DFT results

TiMnCsS3 [P-1] by r2SCAN -> total spin moment 0.00 μB per formula unit
Sn4Fe3Mn [R3] by PBEsol (remark: another spin order may be lower) -> magnetic moment per formula unit 6.12 μB
PtCs [P6_3/mmc] by PBE -> total spin moment per formula unit 0.00 μB
Rh2GdSi2 [I4/mmm] by rev-vdW-DF2 (remark: in its own antiferromagnetic order) -> magnetic moment 0.00 μB per formula unit
Ga3Cd14Y2 [R-3m] by PBEsol -> M_tot 0.00 μB per formula unit
MoFeCsO5 [Cmc2_1] by r2SCAN -> net magnetisation per formula unit 0.00 Bohr magnetons
RbTiSe2 [R-3m] by r2SCAN+rVV10 (remark: the magnetic order is undecided) -> total spin moment 0.00 μB per formula unit
SnCaK2I6 [P2_1/m] by r2SCAN -> magnetic moment 0.00 μB per formula unit
Ni4CuO5 [C2/m] by r2SCAN -> magnetic moment 0.00 μB/formula unit
RaPbHf2S6 [R3] by r2SCAN+rVV10 -> total magnetic moment 0.00 μB per formula unit
La2FeMoCu2Al10 [C2] by PBEsol (remark: doubtful; another spin order may be lower) -> total spin moment 0.55 μB/formula unit
chalcopyrite copper gallium telluride by HSE06+D3 -> magnetic moment 0.00 μB/formula unit
Ag2PtCo3Sc2 [Fmmm] by LDA (remark: another spin order may be lower) -> M_tot 2.50 μB per formula unit
FeK2IO6 [Fm-3m] by HSE06 -> M_tot 0.00 μB per formula unit
ZnLaSbO [P4/nmm] by r2SCAN+rVV10 -> total magnetic moment 0.00 μB/formula unit
marcasite lithium superoxide by r2SCAN -> net moment per formula unit 0.00 μB
Zn2Sc2O5 [R3m] by r2SCAN -> magnetic moment 0.00 μB/formula unit
Pb4Hf6B3 [P-3m1] by r2SCAN -> magnetic moment per formula unit 0.00 μB
Co4Fe3Si [Im-3m] by PBE -> magnetic moment 14.25 μB/formula unit
Cr2CaAs2 [I4/mmm] by r2SCAN -> total spin moment 0.00 μB per formula unit
Ir5NiCo4 [P2/m] by r2SCAN -> magnetic moment 10.11 μB per formula unit
lead dioxide (PbO2) [Pnma] by PBE -> net moment 0.00 μB/formula unit
Sr3InN3 [P63/m] by r2SCANh -> net moment per formula unit 0.00 μB
MgBiF6 [Fm-3m] by r2SCAN -> total spin moment 0.00 μB/formula unit